DFT results

We ran PET-OMAD-S (machine-learned potential) on SnAl3WTi in Fdd2 and found that its volume of the unit cell (Z = 8) is 925.0 Å³ and its volume per atom is 19.27 Å³.